Calculated properties

* Nb2Co2Ga in P4/mbm: r2SCAN permittivity at 633 nm (ε1) 9.4, permittivity at 633 nm (ε2) 35
* MgAs2 in P21/c: r2SCAN+rVV10 energy of formation -0.37 eV/atom